DFT (r2SCAN) gives KPt4Ga4 (space group I422) a magnetic moment of 0.00 μB/formula unit.
DFT (r2SCAN) predicts that ScNi4Ge (space group F-43m) has a magnetic moment of 0.00 μB/formula unit.
DFT (PBE) predicts that SrOs4B4 (space group P42/n) has a magnetic moment of 0.00 μB/formula unit.
r2SCAN+rVV10 gives trigonal Lu3H4Br2 (space group No. 164) a magnetic moment of 0.00 μB/formula unit.
hybrid DFT (HSE06) gives monoclinic Na3HfNbSi3O12 (space group No. 9) a magnetic moment of 0.00 μB/formula unit.
r2SCAN+rVV10 gives rhombohedral Li3Fe3TeO8 (space group No. 166) (remark: another spin order may be lower) a magnetic moment of 13.00 μB/formula unit.
DFT (PBE) gives cubic TiAg3 (space group No. 221) (remark: another spin order may be lower) a magnetic moment of 2.18 μB/formula unit.
DFT (r2SCAN) gives La6TaN8 (space group Fm-3m) (remark: the magnetic order is undecided) a magnetic moment of 0.85 μB/formula unit.
DFT (PBEsol) predicts that rhombohedral K4NiP2 (space group No. 166) (remark: not the ground state) has a magnetic moment of 1.99 μB/formula unit.
DFT (r2SCAN) gives Cu2PdCl6 (space group P-31m) a magnetic moment of 0.00 μB/formula unit.
DFT (PBE) predicts that tetragonal Pb2WO5 (space group No. 107) has a magnetic moment of 0.00 μB/formula unit.
r2SCAN+U predicts that orthorhombic Ni3O4 (space group No. 65) has a magnetic moment of 0.00 μB/formula unit.
DFT (r2SCAN) predicts that Ac2TiO5 (space group Pna21) has a magnetic moment of 0.00 μB/formula unit.
DFT (r2SCAN) gives Sr5V2CrO10 (space group Cm) a magnetic moment of 0.00 μB/formula unit.
r2SCAN+rVV10 predicts that monoclinic NbVO2F6 (space group No. 8) has a magnetic moment of 0.00 μB/formula unit.
DFT (r2SCAN) predicts that orthorhombic VMnB2 (space group No. 38) has a magnetic moment of 2.02 μB/formula unit.